Computed values

r²SCAN+rVV10 with HSE06 band edges run on α-BaCu2S2(001)/tetragonal BaTe3(101) stack finished: valence band discontinuity ΔEv (positive if higher in BaCu2S2) = 0.46 eV, conduction band discontinuity ΔEc (positive if higher in BaCu2S2) = 1.11 eV
PET-MAD-S 1.6 (machine-learned potential) run on monoclinic HgSe2Zn [Cm, No. 8] finished: formation energy per atom = -0.55 eV per atom
r2SCAN run on HfZrTiNi2Pd2As4 [Pm] finished: DOS at the Fermi level = 0.15 per eV per atom
r2SCAN run on orthorhombic Ca2NPd [Cmcm, No. 63] finished: modulus of elasticity in shear = 28.9 GPa, modulus of elasticity = 75.0 GPa, transverse contraction ratio = 0.30, crystal density = 4.40 g/cm3, modulus of hydrostatic compression = 61.7 GPa, universal elastic anisotropy index = 0.40